Calculated properties

monoclinic PaTaO5 (C2/c) by r²SCAN => unit cell volume (Z = 4) 397.0 Å³